Computed values

Li2TiN2 in P-3m1 / DFT-HSE06 / unit cell volume (Z = 1): 43.20 Å³
Ni9In2Sb in P-3m1 / DFT-PBEsol / unit-cell volume: 149.2 Å³ / number of formula units Z: 1